Computed values

r²SCAN gives elemental iron (Fe) (space group Cmcm) a distance to the convex hull of 115 meV per atom, a cohesive energy (E_coh) of 4.55 eV per atom, a DOS at E_F of 0.75 per eV per atom, a bare Sommerfeld coefficient of 1.78 mJ/(mol K²) and a theoretical density of 7.63 g cm⁻³. Experiment gives Fe (Im-3m) a cohesive energy of 4.28 eV per atom (0 K) and a Sommerfeld coefficient of 4.98 mJ/(mol K²) (low temperature, low-temperature heat capacity). Experiment gives Fe (α (bcc), Im-3m) a density of 7.86 g/cm³.
r²SCAN gives Mg8Pd2Ag (space group C2/m) a distance to the convex hull of 23 meV per atom, a cohesive energy (E_coh) of 2.58 eV per atom, a DOS at E_F of 0.31 per eV per atom, a bare Sommerfeld coefficient of 8.0 mJ/(mol K²) and a theoretical density of 4.13 g cm⁻³.
r²SCAN predicts that CaS₄SrY₂ (space group P2/m) has a distance to the convex hull of 35 meV per atom, a cohesive energy (E_coh) of 5.32 eV per atom, a DOS at E_F of 0.34 per eV per atom, a bare Sommerfeld coefficient of 6.48 mJ/(mol K²) and a theoretical density of 3.94 g cm⁻³.
r²SCAN gives LaPd₂Zn₅ (space group Immm) a distance to the convex hull of 72 meV per atom, a cohesive energy (E_coh) of 2.90 eV per atom, a DOS at E_F of 0.43 per eV per atom, a bare Sommerfeld coefficient of 8.16 mJ/(mol K²) and a theoretical density of 7.88 g cm⁻³.
r²SCAN predicts that CuHfTiZn (space group F4̄3m) has a distance to the convex hull of 71 meV per atom, a cohesive energy (E_coh) of 4.25 eV per atom, a DOS at E_F of 0.67 per eV per atom, a bare Sommerfeld coefficient of 6.36 mJ/(mol K²), a theoretical density of 9.11 g cm⁻³ and an E_form (SOC) of -0.149 eV per atom.
r²SCAN+rVV10 gives AsScSr (space group I4/mmm) a distance to the convex hull of 40 meV per atom, a cohesive energy (E_coh) of 4.17 eV per atom, a DOS at E_F of 0.54 per eV per atom, a bare Sommerfeld coefficient of 3.81 mJ/(mol K²) and a theoretical density of 4.43 g cm⁻³.
r²SCAN gives MoNb₃Ta₂ (space group Cmmm) a distance to the convex hull of 42 meV per atom, a cohesive energy (E_coh) of 6.84 eV per atom, a DOS at E_F of 1.17 per eV per atom, a bare Sommerfeld coefficient of 16.56 mJ/(mol K²), a theoretical density of 11.6 g cm⁻³ and an E_form (SOC) of -0.039 eV per atom.
r²SCAN gives NbRu₄V₅ (space group P4/mmm) a distance to the convex hull of 86 meV per atom, a cohesive energy (E_coh) of 5.77 eV per atom, a DOS at E_F of 0.86 per eV per atom, a bare Sommerfeld coefficient of 20.2 mJ/(mol K²) and a theoretical density of 9.01 g cm⁻³.
r²SCAN predicts that Ge₂PRu₃Sc₃ (space group P6̄2m) has a distance to the convex hull of 13 meV per atom, a cohesive energy (E_coh) of 5.67 eV per atom, a DOS at E_F of 0.40 per eV per atom, a bare Sommerfeld coefficient of 8.46 mJ/(mol K²) and a theoretical density of 7.23 g cm⁻³.
r²SCAN predicts that Pt₃V₂Zn (space group P4/mmm) has a distance to the convex hull of 17 meV per atom, a cohesive energy (E_coh) of 5.29 eV per atom, a DOS at E_F of 0.55 per eV per atom, a bare Sommerfeld coefficient of 7.86 mJ/(mol K²), a theoretical density of 14.55 g cm⁻³ and an E_form (SOC) of -0.631 eV per atom.
r²SCAN predicts that FePd₆Pt (space group P4/mmm) has a distance to the convex hull of 35 meV per atom, a cohesive energy (E_coh) of 4.46 eV per atom, a DOS at E_F of 0.97 per eV per atom, a bare Sommerfeld coefficient of 18.40 mJ/(mol K²), a theoretical density of 12.54 g cm⁻³ and an E_form (SOC) of -0.095 eV per atom.
r²SCAN+rVV10 gives BiHg₂Rb₂ (space group Immm) a distance to the convex hull of 3 meV per atom, a cohesive energy (E_coh) of 1.51 eV per atom, a DOS at E_F of 0.30 per eV per atom, a bare Sommerfeld coefficient of 3.50 mJ/(mol K²), a theoretical density of 7.15 g cm⁻³ and an E_form (SOC) of -0.383 eV per atom.